Q: What does r²SCAN give for Ba2PtInO6 (R-3m) (remark: has imaginary modes; may be too low, without LO-TO splitting)?
A: The phonon cut-off frequency ν_max is 745 1/cm.